DFT results

At the SCAN level, AgBa2P (R3m) shows a unit-cell volume (hexagonal axes) of 456.7 Å³ and a number of formula units Z of 3.